Sc3AsO6 [P-3m1]
functional: r2SCAN+rVV10
total magnetization: 0.00 μB per formula unit

SnSrSb2 [R-3m]
functional: r2SCAN+rVV10
magnetic moment per formula unit: 0.00 μB

In2GaZnAu4Eu2 [C222]
functional: SOGGA
remark: another spin order may be lower
total magnetic moment: 13.77 μB/formula unit

Al2BeS4 [I-42m]
functional: r2SCAN
total magnetic moment per formula unit: 0.00 μB